Simulation summary

When tetragonal CuCr₂V [No. 129] is calculated with r²SCAN, the atomic volume is 13 A^3/atom.